Simulation summary

| formula | symmetry | theory | mean-field estimate of the ordering temperature [K] | TCW [K] |
|---|---|---|---|---|
| LaTi(PO4)2 | #5 | r2SCAN+U | 2.4 | -1.7 |